{"formula": "CoTi2", "sg": "Fm-3m", "measured": "CoTi2 (Fd-3m): band gap = 0 eV (a metal, no gap)", "xc": "r²SCAN", "theoretical band-gap energy [eV]": 0.00}
{"formula": "PbCdPd3S2", "sg": "R-3m, no. 166", "xc": "PBEsol", "phonon-limited resistivity along the most conductive direction at 300 K [μΩ·cm]": 36.16, "ρ_max/ρ_min over crystal directions": 1.07, "phonon-limited electrical resistivity at 77 K from the Ziman formula [μΩ·cm]": 7.60, "temperature coefficient of the phonon-limited resistivity at 300 K [% per K]": 0.35, "Drude transport lifetime τ_tr at T = 300 K [fs]": 15.4, "PBEsol plasma energy [eV]": 2.93}
{"formula": "ordered SnTe0.5Se1.5", "sg": "P-3m1, no. 164", "xc": "r²SCAN+rVV10", "density [g/cm^3]": 5.94, "formation energy with respect to competing phases [meV per atom]": 27, "atomisation energy per atom [eV/atom]": 3.28}
{"formula": "Ti2CGe MAX phase", "case": "9 GPa", "xc": "LDA", "remark": "doubtful", "density of states N(E) averaged over approximately E_F ± 0.2 eV [states/eV per atom]": 0.358}
{"formula": "Sn2SrP2", "sg": "R-3m, no. 166", "xc": "r²SCAN", "density [g/cm^3]": 4.91, "formation energy with respect to competing phases [meV per atom]": -21, "atomisation energy per atom [eV/atom]": 3.62, "total DOS at the Fermi energy [per eV per atom]": 0.019}
{"formula": "TlGd2", "sg": "P6_3/mmc, no. 194", "xc": "r²SCAN", "density [g/cm^3]": 9.89, "formation energy with respect to competing phases [meV per atom]": -25, "atomisation energy per atom [eV/atom]": 3.77, "total DOS at the Fermi energy [per eV per atom]": 0.80}
{"formula": "CuCs2O2", "sg": "Ibam, no. 72", "xc": "r²SCAN", "magnetic moment per atom [μ_B/atom]": 0.00}
{"formula": "Rh on Rh(100), at 750 K and 10 ML/s", "xc": "PBE hop and exchange barriers with kinetic Monte Carlo", "atoms exchanged into the seed [%]": 0.0}